According to CHGNet 0.3.0 (machine-learned potential), monoclinic Ag₂Li₂MoO₄ (space group C2/m) (remark: doubtful: it relaxed to a cell whose proportions differ from the given one's by over 8%) has a unit cell volume of 248.7 Å³ and a number of atoms in the cell of 18.